Within HSE06+SOC, LuAuSi (P-6m2) is found to have an undoped conductivity σ divided by scattering time τ at 300 K of 85 ×10¹⁸ per Ω m s, an undoped conductivity σ divided by scattering time τ at 600 K of 87 ×10¹⁸ per Ω m s and an undoped conductivity σ divided by scattering time τ at 900 K of 89 ×10¹⁸ per Ω m s.